| formula | space group | method | result |
|---|---|---|---|
| Ba2IrPtAl4 | Amm2 | r²SCAN | bare Drude plasma energy 3.54 eV; minimum principal-axis bare plasma energy ħω_p,min 2.24 eV; energy of the lowest-lying plasmon 11.85 eV; LSPR quality factor −ε′/ε″ (λ = 633 nm) 0.30; solar absorptivity of the opaque material 45 %; fraction of daylight transmitted by a 10-nm-thick film 45 % |
| Ag$_{2}$CuSiTe$_{4}$ | I-4, No. 82 | r2SCAN+rVV10 | bare Drude plasma energy 2.62 eV; energy of the lowest-lying plasmon 14.30 eV; solar absorptivity of the opaque material 69 %; fraction of daylight transmitted by a 10-nm-thick film 63 %; energy width ΔE of the hyperbolic window 0.00 eV; average interband ε₂ between 800 and 2500 nm 6.6 |
| V2Ru3Ir | P2/m | r²SCAN | bare Drude plasma energy 5.26 eV; minimum principal-axis bare plasma energy ħω_p,min 3.77 eV; energy of the lowest-lying plasmon 10.82 eV; solar absorptivity of the opaque material 32 %; fraction of daylight transmitted by a 10-nm-thick film 7 %; energy width ΔE of the hyperbolic window 0.00 eV |
| Sr2Pt6Ge3 | P-62m | r²SCAN | bare Drude plasma energy 3.35 eV; minimum principal-axis bare plasma energy ħω_p,min 3.07 eV; energy of the lowest-lying plasmon 13.25 eV; solar absorptivity of the opaque material 45 %; fraction of daylight transmitted by a 10-nm-thick film 26 %; energy width ΔE of the hyperbolic window 0.00 eV |
| KCuSe$_{3}$ | C2/c, No. 15 | r2SCAN+rVV10 | bare Drude plasma energy 2.91 eV; minimum principal-axis bare plasma energy ħω_p,min 1.39 eV; energy of the lowest-lying plasmon 13.92 eV; solar absorptivity of the opaque material 62 %; fraction of daylight transmitted by a 10-nm-thick film 57 %; energy width ΔE of the hyperbolic window 0.00 eV |
| Mo$_{2}$Ir$_{3}$Zn | P4/mmm, No. 123 | r²SCAN | bare Drude plasma energy 6.51 eV; minimum principal-axis bare plasma energy ħω_p,min 5.43 eV; solar absorptivity of the opaque material 34 %; fraction of daylight transmitted by a 10-nm-thick film 11 %; energy width ΔE of the hyperbolic window 0.00 eV; average interband ε₂ between 800 and 2500 nm 38 |
| Sr$_{2}$Cu$_{3}$Zn$_{5}$ | P-4m2, No. 115 | r²SCAN | bare Drude plasma energy 5.30 eV; minimum principal-axis bare plasma energy ħω_p,min 4.20 eV; energy of the lowest-lying plasmon 10.80 eV; LSPR quality factor −ε′/ε″ (λ = 633 nm) 1.5; solar absorptivity of the opaque material 24 %; fraction of daylight transmitted by a 10-nm-thick film 35 % |
| Ho$_{3}$In$_{5}$ | Cmcm, No. 63 | r²SCAN | bare Drude plasma energy 3.33 eV; minimum principal-axis bare plasma energy ħω_p,min 2.88 eV; energy of the lowest-lying plasmon 12.58 eV; LSPR quality factor −ε′/ε″ (λ = 633 nm) 0.15; solar absorptivity of the opaque material 40 %; fraction of daylight transmitted by a 10-nm-thick film 24 % |
| Mo$_{4}$Zn$_{5}$ | I4/mmm, No. 139 | r²SCAN | bare Drude plasma energy 3.52 eV; minimum principal-axis bare plasma energy ħω_p,min 2.92 eV; energy of the lowest-lying plasmon 16.83 eV; solar absorptivity of the opaque material 43 %; fraction of daylight transmitted by a 10-nm-thick film 19 %; energy width ΔE of the hyperbolic window 0.00 eV |
| Ca$_{2}$Sb | P4/nmm, No. 129 | r2SCAN+rVV10 | bare Drude plasma energy 1.28 eV; minimum principal-axis bare plasma energy ħω_p,min 1.16 eV; energy of the lowest-lying plasmon 12.76 eV; interband threshold energy E$_{ib}$ 0.90 eV; solar absorptivity of the opaque material 68 %; fraction of daylight transmitted by a 10-nm-thick film 48 % |
| AcPtSn$_{2}$ | Cmcm, No. 63 | r²SCAN | bare Drude plasma energy 4.17 eV; minimum principal-axis bare plasma energy ħω_p,min 2.84 eV; energy of the lowest-lying plasmon 12.20 eV; solar absorptivity of the opaque material 45 %; fraction of daylight transmitted by a 10-nm-thick film 28 %; energy width ΔE of the hyperbolic window 0.00 eV |
| CPdRuY2 | P4/mmm | r²SCAN | bare Drude plasma energy 5.11 eV; minimum principal-axis bare plasma energy ħω_p,min 4.13 eV; energy of the lowest-lying plasmon 7.97 eV; LSPR quality factor −ε′/ε″ (λ = 633 nm) 0.26; solar absorptivity of the opaque material 43 %; fraction of daylight transmitted by a 10-nm-thick film 42 % |
| La$_{2}$NiAl$_{10}$ | I4/mmm, No. 139 | r²SCAN | bare Drude plasma energy 3.35 eV; minimum principal-axis bare plasma energy ħω_p,min 2.32 eV; energy of the lowest-lying plasmon 14.11 eV; LSPR quality factor −ε′/ε″ (λ = 633 nm) 0.11; solar absorptivity of the opaque material 38 %; fraction of daylight transmitted by a 10-nm-thick film 17 % |
| SrMg6Zn6 | Immm | r²SCAN | bare Drude plasma energy 5.36 eV; minimum principal-axis bare plasma energy ħω_p,min 4.93 eV; energy of the lowest-lying plasmon 11.66 eV; LSPR quality factor −ε′/ε″ (λ = 633 nm) 1.3; solar absorptivity of the opaque material 21 %; fraction of daylight transmitted by a 10-nm-thick film 19 % |
| Y$_{4}$Ir$_{3}$Ga | Pmm2, No. 25 | r²SCAN | bare Drude plasma energy 2.71 eV; minimum principal-axis bare plasma energy ħω_p,min 1.58 eV; energy of the lowest-lying plasmon 12.87 eV; LSPR quality factor −ε′/ε″ (λ = 633 nm) 0.13; solar absorptivity of the opaque material 40 %; fraction of daylight transmitted by a 10-nm-thick film 22 % |
| Y6FeAl2 | P-62m | r²SCAN | bare Drude plasma energy 2.40 eV; minimum principal-axis bare plasma energy ħω_p,min 1.59 eV; energy of the lowest-lying plasmon 13.01 eV; LSPR quality factor −ε′/ε″ (λ = 633 nm) 0.12; solar absorptivity of the opaque material 47 %; fraction of daylight transmitted by a 10-nm-thick film 38 % |
| TaV2Pt | P42/mmc | r²SCAN | bare Drude plasma energy 2.54 eV; minimum principal-axis bare plasma energy ħω_p,min 2.13 eV; energy of the lowest-lying plasmon 15.32 eV; LSPR quality factor −ε′/ε″ (λ = 633 nm) 0.11; solar absorptivity of the opaque material 36 %; fraction of daylight transmitted by a 10-nm-thick film 13 % |
| Pd$_{4}$Sn$_{3}$ | I4/mmm, No. 139 | r²SCAN | bare Drude plasma energy 5.74 eV; minimum principal-axis bare plasma energy ħω_p,min 3.54 eV; energy of the lowest-lying plasmon 10.70 eV; LSPR quality factor −ε′/ε″ (λ = 633 nm) 0.81; solar absorptivity of the opaque material 32 %; fraction of daylight transmitted by a 10-nm-thick film 31 % |
| ScZr$_{2}$Pd | I4/mmm, No. 139 | r²SCAN | bare Drude plasma energy 3.56 eV; minimum principal-axis bare plasma energy ħω_p,min 2.79 eV; energy of the lowest-lying plasmon 14.29 eV; LSPR quality factor −ε′/ε″ (λ = 633 nm) 0.45; solar absorptivity of the opaque material 37 %; fraction of daylight transmitted by a 10-nm-thick film 25 % |
| SrCaSn$_{2}$ | P4/mmm, No. 123 | r²SCAN | bare Drude plasma energy 5.53 eV; minimum principal-axis bare plasma energy ħω_p,min 2.72 eV; energy of the lowest-lying plasmon 11.80 eV; LSPR quality factor −ε′/ε″ (λ = 633 nm) 0.76; solar absorptivity of the opaque material 38 % |
| Y3Mg3PdCuZn | P-6 | r²SCAN | bare Drude plasma energy 3.71 eV; minimum principal-axis bare plasma energy ħω_p,min 3.13 eV; energy of the lowest-lying plasmon 12.21 eV; LSPR quality factor −ε′/ε″ (λ = 633 nm) 0.48; solar absorptivity of the opaque material 34 %; fraction of daylight transmitted by a 10-nm-thick film 28 % |
| CrRh$_{2}$Pd | P4/mmm, No. 123 | r²SCAN | bare Drude plasma energy 5.81 eV; minimum principal-axis bare plasma energy ħω_p,min 3.66 eV; energy of the lowest-lying plasmon 9.16 eV; LSPR quality factor −ε′/ε″ (λ = 633 nm) 0.65; solar absorptivity of the opaque material 25 %; fraction of daylight transmitted by a 10-nm-thick film 14 % |
| Y$_{3}$Rh$_{9}$In$_{3}$Si$_{2}$ | P-62m, No. 189 | r²SCAN | bare Drude plasma energy 3.08 eV; minimum principal-axis bare plasma energy ħω_p,min 2.39 eV; energy of the lowest-lying plasmon 12.87 eV; LSPR quality factor −ε′/ε″ (λ = 633 nm) 0.17; solar absorptivity of the opaque material 43 %; fraction of daylight transmitted by a 10-nm-thick film 26 % |
| Ta2Ni3Pd4 | C2/m | r²SCAN | bare Drude plasma energy 3.26 eV; minimum principal-axis bare plasma energy ħω_p,min 2.79 eV; solar absorptivity of the opaque material 42 %; fraction of daylight transmitted by a 10-nm-thick film 15 %; energy width ΔE of the hyperbolic window 0.00 eV; average interband ε₂ between 800 and 2500 nm 37 |